First-principles data

Q: What does SCAN give for Ca3SbCl3 [Pm-3m]?
A: The electron effective mass is 0.46 m_e.

Task: estimate the PET-OMat, anharmonic (SCPH), on a structure that the potential relaxed and DFT didn't result for K$_2$Dy$_3$O(BO$_3$)$_3$ [No. 8] (temperature: 300).
Answer: lowest static frequency in the superlattice at 300 K by SCPH in a learned potential 24 cm⁻¹, static frequency of the softest mode that doubles the cell at 300 K by SCPH in a learned potential 24 cm⁻¹, static frequency of the lowest optical mode at Γ, if it's polar, at 300 K by SCPH in a learned potential 49 cm⁻¹, anharmonicity σ, with zero-point motion, at 300 K by SCPH in a learned potential 0.24, vibrational free energy at 300 K by SCPH in a learned potential 48.5 meV per atom and temperature from which it is stable by SCPH in a learned potential 0.0 K

Q: What does PBEsol give for ceria (cerium dioxide) (under 5 GPa pressure)?
A: The lowest optical phonon at the zone centre (negative if imaginary) is 299.7 cm⁻¹.

Q: What does HSE06 give for KVMo$_2$O$_9$ [No. 8]?
A: The computed least direct gap is 3.40 eV.

Q: What does PBE give for a (010) slab of SnGe$_2$STe$_2$ [No. 8] (4.2 Å thick film)?
A: The surface electron affinity is 3.83 eV.

Task: estimate the G0W0 with spin-orbit coupling result for BeHI [No. 19].
Answer: computed band gap 5.62 eV

Task: estimate the r2SCAN result for lithium hexafluorostannate [No. 162].
Answer: static dielectric constant 6.6

Task: estimate the r2SCAN result for LiTbW2O8 [P1].
Answer: shear modulus 45.8 GPa and Young's modulus 118 GPa

Q: What does perturbation theory (r²SCAN) give for Li6BeO4 [Pban] (temperature: 300, bands: hse06, carriers: holes, doping: 19)?
A: The electronic permittivity, as AMSET was given it is 2.8.

Task: estimate the r2SCAN result for SnSb$_2$Te [No. 160].
Answer: width of the hyperbolic range of photon energy 0.00 eV, chroma C* 4, lightness L* 80, redness a* 2, yellowness b* -4 and share of sunlight that a flat surface absorbs 44 %

Q: What does r2SCAN give for NaTaMoO6 [R3]?
A: The computed band gap is 2.46 eV.

Q: What does r²SCAN+rVV10, harmonic give for ZnBeGe2N4 [Pc] (element: Ge)?
A: The lowest optical phonon at Γ (negative if imaginary) by r2SCAN is 142 cm⁻¹, the highest phonon at Γ without the LO shift by r2SCAN is 815 cm⁻¹, the lowest phonon among the waves that double the cell (negative if imaginary) by r2SCAN is 110 cm⁻¹, the most imaginary phonon (negative, or 0 if there is none) by r2SCAN is 0 cm⁻¹, the top of the phonon spectrum by r2SCAN is 880 cm⁻¹ and the mean phonon frequency by r2SCAN is 478 cm⁻¹.

Task: estimate the r2SCAN result for NbMoO$_4$ [No. 109].
Answer: density 5.92 g/cm³, energy above competing phases 43 meV/atom and cohesive energy 6.34 eV/atom

Task: estimate the r²SCAN+rVV10 result for Sr$_2$MgP$_2$ [No. 72].
Answer: Fröhlich coupling α of the electrons 1.09, binding of the electrons' large polaron 36.7 meV, Fröhlich coupling α of the holes 1.28, binding of the holes' large polaron 43.4 meV, mean energy of the longitudinal polar phonons 33 meV and static permittivity behind the polarons 15.8

Task: estimate the PBEsol+DMFT at 600 K result for NaFeMoO5 [C2/c] (double counting: following, kelvin: 600).
Answer: magnetic ions' share of the states at the poorer edge of the gap by DMFT, taken as 0 if there is no gap or a wide band sets it 2 %

Q: What does r²SCAN+D4 give for I2O5 [P21/c]?
A: The computed band gap is 3.22 eV.